DFT results

With r2SCAN+rVV10, we obtain for LiAuThTe3 (Cmcm) an in-plane effective electron mass m*e,∥ of 0.75 m0, a density-of-states mass of conduction electrons of 1.2 m0, a NC (300 K) of 3.2e+19 per cm³, a splitting between the lowest and second-lowest conduction bands of 0.00 eV, a hole mass of 0.53 m0 and an effective hole mass in the layer plane of 0.35 m0. With r2SCAN+rVV10, we obtain for CuSO4 (copper sulfate) (Pban) an in-plane effective electron mass m*e,∥ of 6.1 m0, a density-of-states mass of conduction electrons of 9.3 m0, a NC (300 K) of 7.1e+20 per cm³, an energy of the next same-spin conduction band above the lowest conduction band of 0.00 eV, a hole mass of 5.0 m0 and an effective hole mass in the layer plane of 3.7 m0.